FeSiP6 (C2/m, No. 12)
functional: r2SCAN
enthalpy of formation: -0.23 eV per atom

Mn5Rh (Cmmm, No. 65)
functional: MACE-MPA-0 (machine-learned potential)
enthalpy of formation: -0.07 eV per atom

ordered MgSiP1.5Sb0.5 (C2, No. 5)
functional: PET-OMat-S (machine-learned potential)
enthalpy of formation: -0.30 eV per atom

PdAg2F5 (C2/m, No. 12)
functional: vdW-DF-cx
remark: doubtful: it includes the strain energy of another functional's geometry
enthalpy of formation: -1.19 eV per atom

ordered W0.5Mo0.5Te2 (Pmma, No. 51)
functional: vdW-DF-cx
enthalpy of formation: -0.16 eV per atom

Ta4Nb5 (P-3m1, No. 164)
functional: SG4
enthalpy of formation: 0.00 eV per atom

Na2CeMnS4 (Imma, No. 74)
functional: r2SCAN
enthalpy of formation: -1.59 eV per atom

Na2IrCuH6 (P-3m1, No. 164)
functional: r2SCAN
enthalpy of formation: -0.31 eV per atom

RhPdAs (P4/nmm, No. 129)
functional: HSE06
enthalpy of formation: -0.70 eV per atom

Cs3TeH (Pm-3m)
functional: WC
remark: doubtful: it includes the strain energy of another functional's geometry
enthalpy of formation: -0.70 eV per atom

CoIr4Al5 (P4/mmm, No. 123)
functional: r2SCAN
enthalpy of formation: -0.95 eV per atom

Ti2NbSi (Cmcm)
functional: r2SCAN
enthalpy of formation: -0.51 eV per atom

Au2In2Mo9Se11 (C2/c, No. 15)
functional: HSE06
enthalpy of formation: -0.51 eV per atom

La4Ag2InGa (R-3m)
functional: r2SCAN
enthalpy of formation: -0.46 eV per atom

TaOsAlGe (P4/nmm, No. 129)
functional: r2SCAN
enthalpy of formation: -0.34 eV per atom

Pb2FeNbO6 (Fm-3m, No. 225)
functional: HSE06
remark: not the ground state
enthalpy of formation: -1.81 eV per atom

ordered In0.4Ga0.6P0.8Sb0.2 (R3m, No. 160)
functional: BEEF-vdW
enthalpy of formation: -0.24 eV per atom

BaCu2S2 (I4/mmm, No. 139)
functional: r2SCAN
enthalpy of formation: -1.11 eV per atom

Bi2ScO4I (P4/mmm, No. 123)
functional: r2SCAN
enthalpy of formation: -1.97 eV per atom

ordered WS1.5Te0.25Se0.25 (Pm, No. 6)
functional: rev-vdW-DF2
enthalpy of formation: -0.77 eV per atom

rutile SnO2 (P42/mnm)
functional: PBEsol
enthalpy of formation: -1.74 eV per atom
measured: formation enthalpy = -581 kJ/mol, or -2.01 eV/atom (tetragonal, 293 K)

chalcopyrite copper indium ditelluride
functional: PET-OMAD-S (machine-learned potential)
enthalpy of formation: -0.21 eV per atom
measured: formation enthalpy = -107.1 kJ/mol

TiTaMoAl (Pmmm, No. 47)
functional: rMS-RPBEl
enthalpy of formation: -0.19 eV per atom

BaAg2SnS4 (I222)
functional: r2SCAN
enthalpy of formation: -0.93 eV per atom